Calculated properties

We ran vdW-DF-cx on CdHgZn2Te4 (P-42m) and found that its lowest zone-center optical phonon frequency (negative if imaginary) is 29.60 cm⁻¹.
We ran vdW-DF-cx on MgIr3 (Cmmm, orthorhombic) and found that its lowest zone-center optical phonon frequency (negative if imaginary) is 66.07 cm⁻¹.
When In3AlNP3 (Cm) is calculated with PET-OMat-S (machine-learned potential), the lowest zone-center optical phonon frequency (negative if imaginary) is 53.65 cm⁻¹.
When Lu2RhNi (P4/mmm) is calculated with r2SCAN meta-GGA, the lowest zone-center optical phonon frequency (negative if imaginary) is 71.46 cm⁻¹.
When Ag4SrBa3S6 (Cm, monoclinic) is calculated with HSE06 hybrid DFT, the lowest zone-center optical phonon frequency (negative if imaginary) is 39.41 cm⁻¹.
When ZnBa2O3 (Pnma, orthorhombic) is calculated with r2SCAN+D3(BJ)-ATM, the lowest zone-center optical phonon frequency (negative if imaginary) is 50.75 cm⁻¹, the ε∞ (isotropic average) is 4.117 and the static refractive index n(0) averaged over directions is 2.029.
When Hf3VAl2C2 (P3m1) is calculated with MACE-MPA-0 (machine-learned potential), the lowest zone-center optical phonon frequency (negative if imaginary) is 55.09 cm⁻¹.
We ran r2SCAN meta-GGA on NiSc2As (Amm2, orthorhombic) ((001) in-plane biaxial strain of -3%, no out-of-plane cell relaxation) and found that its lowest zone-center optical phonon frequency (negative if imaginary) is 143.7 cm⁻¹.
When Cd3Pd2 (P-3m1, trigonal) is calculated with r2SCAN meta-GGA, the lowest zone-center optical phonon frequency (negative if imaginary) is 82.30 cm⁻¹.
We ran DFT-LDA on BiTeF (P3m1, trigonal) (uniaxial strain ∥ [11-20]: +1.6%, transverse dimensions constant) (remark: doubtful: it relaxed to a cell whose proportions differ from the given one's by over 8%) and found that its lowest zone-center optical phonon frequency (negative if imaginary) is 95.69 cm⁻¹.
We ran PET-OMAD-S (machine-learned potential) on CdK2SiSe4 (I-42m, tetragonal) and found that its lowest zone-center optical phonon frequency (negative if imaginary) is 33.47 cm⁻¹.
We ran HSE06 hybrid DFT on PtRhIrTi (Pmmm, orthorhombic) (+3% [100] uniaxial strain) and found that its lowest zone-center optical phonon frequency (negative if imaginary) is 125.7 cm⁻¹.